Simulation summary

Ba3Mn2FeO9 in P3m1, no. 156, ε_biax = +1.5% in the (0001) plane
functional: PBEsol+DMFT
long-time d-shell moment in the paramagnet (maximum over sites): 3.869 μB
largest instantaneous d-shell moment m_inst: 4.012 μB

CaCoNpO6 in P-31c
functional: r2SCAN+U
mh* (ab plane): 3.1 m₀
hole mass parallel to the c-axis: 2.9 m₀